Simulation summary

| Crystal | Symmetry | Case | Functional | Remark | Result | lab value |
|---|---|---|---|---|---|---|
| trigonal O1 Rb6 Se2 | P$\bar{3}$m1, #164 | - | r2SCAN+rVV10 | - | m$_n$* parallel to the (001) plane 0.34 m_e; effective electron mass in the c direction 0.32 m_e | - |
| trigonal Cs2 Ga6 Ge3 S14 | P$\bar{3}$m1, #164 | - | r2SCAN+rVV10 | - | n-type DOS effective mass 0.99 m_e; N$_C$ (300 K) 2.5e+19 cm⁻³; energy separation to the next conduction band 0.06 eV; effective hole mass 2.1 m_e; density-of-states mass m$_d$* for holes 2.8 m_e; VB effective density of states at room temperature 1.1e+20 cm⁻³ | - |
| triclinic rubidium copper gold chloride (RbCuAuCl$_6$) | P1, #1 | - | r2SCAN+rVV10 | - | ΔE$_{hull}$ 82 meV/atom; E$_{coh}$ 2.82 eV atom⁻¹; theoretical density 3.78 g/cm^3; ΔE$_f$ with SOC -0.981 eV atom⁻¹ | - |
| trigonal Ac3 N6 P2 Y1 | P$\bar{3}$m1, #164 | - | r²SCAN | - | calculated smallest direct gap 1.72 eV; calculated fundamental gap including spin–orbit effects 1.50 eV | - |
| rhombohedral Al1 In1 P1 Sb1 | R3m, #160 | using the InGaPSb cell parameters | SevenNet-0 (machine-learned potential) | - | lowest zone-centre optic mode frequency (negative when imaginary) 32.14 1/cm | - |
| delafossite CuTaN2 | R-3m | - | r²SCAN | - | Fröhlich polaron coupling constant for holes 0.675; stabilisation energy of the hole polaron 35 meV; polaron effective mass m$_p$* (holes) 0.43 m_e; mean longitudinal optical phonon energy 52 meV | - |
| orthorhombic Hf-Ir-Pt compound Hf$_2$IrPt | Cmcm, #63 | - | r²SCAN | - | mean Bader charge on hafnium atoms 1.82 e; mean Bader charge on iridium atoms -2.07 e; mean Bader charge on platinum atoms -1.57 e | - |
| orthorhombic scandium rhodium boride (Sc$_2$RhB$_6$) | Pbam, #55 | (100) surface, terminated by ScB over B and, on the other side, terminated by B over B and Rh | r²SCAN | - | average surface energy of the two slab faces 2.93 J/m^2; mean tensile surface stress τ (in-plane average) 1.6 N/m | - |
| monoclinic Br8 H2 Tc1 Tl1 | C2/m, #12 | - | HSE06 | - | calculated smallest direct gap 1.05 eV | - |
| monoclinic yttrium tantalum oxide (YTa$_3$O$_9$) | P2$_1$/m, #11 | - | r²SCAN | - | ΔE$_{hull}$ 1 meV/atom; E$_{coh}$ 7.43 eV atom⁻¹; theoretical density 8.01 g/cm^3; ΔE$_f$ with SOC -3.308 eV atom⁻¹ | - |
| wolframite-type MgMoO$_4$ | - | - | AM05 | doubtful: it includes the strain energy of another functional's geometry | formation energy per atom -2.3 eV atom⁻¹ | MgMoO4 (C2/m): formation enthalpy -329.9 kcal/mol (298 K) |
| Sr2RhAu3Ga4 | P-4m2 | - | r²SCAN | - | reflectance at 450 nm 57 %; reflectance at 550 nm 64 %; reflectance at 633 nm 68 %; reflectance at 650 nm 68 % | - |
| GaP0.5As0.5 | P63mc | random alloy | r²SCAN | - | volume 21 A^3/atom | - |
| LiNb3O8 | P21/c | Cr on Nb's site | the study of a defect (r2SCAN, along one configuration coordinate) | - | full width at half maximum of the defect emission at room temperature 0.70 eV; Huang-Rhys factor of the defect 21.7 | - |
| monoclinic Rb-Ag-In compound RbAgIn | P2$_1$/m, #11 | neutral point defect V$_{In}$ | r²SCAN | - | total magnetic moment change ΔM upon vacancy formation 0.00 μB | - |
| monoclinic B3 O6 P1 | C2, #5 | - | LDA | - | directional harmonic mean hole mass ⟨1/m$_h$*⟩⁻¹ 3.861 m_e | - |